DFT results

| Formula | Space group | System | Method | Remark | Result |
|---|---|---|---|---|---|
| HoBi2O4Br | P4/mmm | holes | r2SCAN + spin-orbit coupling | - | Seebeck coefficient (1e+18 cm⁻³ doping, 300 K) 578 μV K⁻¹; Seebeck coefficient (1e+19 cm⁻³ doping, 300 K) 381 μV K⁻¹; Seebeck coefficient (1e+20 cm⁻³ doping, 300 K) 195 μV K⁻¹; Seebeck coefficient (1e+21 cm⁻³ doping, 300 K) 78 μV K⁻¹ |
| YCuSnSeS2 | Cmcm | holes | r2SCAN + spin-orbit coupling | The undoped crystal's own electrons and holes change the coefficient by 10 μV/K or more up to 10¹⁸ per cm³ at 900 K, and the second set's often at heavier doping and lower temperature too. Those values hang on the gap, and on giving electrons and holes the same relaxation time. r2SCAN usually makes a gap too narrow | Seebeck coefficient (1e+18 cm⁻³ doping, 300 K) 638 μV K⁻¹; Seebeck coefficient (1e+19 cm⁻³ doping, 300 K) 441 μV K⁻¹; Seebeck coefficient (1e+20 cm⁻³ doping, 300 K) 249 μV K⁻¹; Seebeck coefficient (1e+21 cm⁻³ doping, 300 K) 70 μV K⁻¹ |
| Ca2ZnMoO6 | #14 | conduction electrons | r2SCAN + spin-orbit coupling | - | Seebeck coefficient (1e+18 cm⁻³ doping, 300 K) -664 μV K⁻¹; Seebeck coefficient (1e+19 cm⁻³ doping, 300 K) -466 μV K⁻¹; Seebeck coefficient (1e+20 cm⁻³ doping, 300 K) -275 μV K⁻¹; Seebeck coefficient (1e+21 cm⁻³ doping, 300 K) -123 μV K⁻¹ |
| InGa5As4 | #160 | conduction electrons | HSE06 + spin-orbit coupling | - | Seebeck coefficient (1e+18 cm⁻³ doping, 300 K) 0 μV K⁻¹; Seebeck coefficient (1e+19 cm⁻³ doping, 300 K) 0 μV K⁻¹; Seebeck coefficient (1e+20 cm⁻³ doping, 300 K) 0 μV K⁻¹ |
| Cu2SiSeS2 | #44 | conduction electrons | r2SCAN + spin-orbit coupling | The undoped crystal's own electrons and holes change the coefficient by 10 μV/K or more up to 10¹⁸ per cm³ at 600 K and up to 10¹⁹ at 900 K, and the second set's often at heavier doping and lower temperature too. Those values hang on the gap, and on giving electrons and holes the same relaxation time. r2SCAN usually makes a gap too narrow. HSE06 gives these bands a gap of 1.26 eV | Seebeck coefficient (1e+18 cm⁻³ doping, 300 K) -484 μV K⁻¹; Seebeck coefficient (1e+19 cm⁻³ doping, 300 K) -290 μV K⁻¹; Seebeck coefficient (1e+20 cm⁻³ doping, 300 K) -126 μV K⁻¹; Seebeck coefficient (1e+21 cm⁻³ doping, 300 K) -30 μV K⁻¹ |
| Ba2SmNbO6 | Fm-3m | holes | HSE06 | - | Seebeck coefficient (1e+18 cm⁻³ doping, 300 K) 750 μV K⁻¹; Seebeck coefficient (1e+19 cm⁻³ doping, 300 K) 552 μV K⁻¹; Seebeck coefficient (1e+20 cm⁻³ doping, 300 K) 354 μV K⁻¹; Seebeck coefficient (1e+21 cm⁻³ doping, 300 K) 167 μV K⁻¹ |
| MgBe2As2 | #164 | conduction electrons | r2SCAN + spin-orbit coupling | The undoped crystal's own electrons and holes change the coefficient by 10 μV/K or more up to 10¹⁸ per cm³ at 900 K, and the second set's often at heavier doping and lower temperature too. Those values hang on the gap, and on giving electrons and holes the same relaxation time. r2SCAN usually makes a gap too narrow. HSE06 gives these bands a gap of 0.84 eV | Seebeck coefficient (1e+18 cm⁻³ doping, 300 K) -405 μV K⁻¹; Seebeck coefficient (1e+19 cm⁻³ doping, 300 K) -214 μV K⁻¹; Seebeck coefficient (1e+20 cm⁻³ doping, 300 K) -69 μV K⁻¹ |
| Sr6TeSe3S2 | C2/m | holes | r2SCAN + spin-orbit coupling | - | Seebeck coefficient (1e+18 cm⁻³ doping, 300 K) 444 μV K⁻¹; Seebeck coefficient (1e+19 cm⁻³ doping, 300 K) 253 μV K⁻¹; Seebeck coefficient (1e+20 cm⁻³ doping, 300 K) 103 μV K⁻¹; Seebeck coefficient (1e+21 cm⁻³ doping, 300 K) 27 μV K⁻¹ |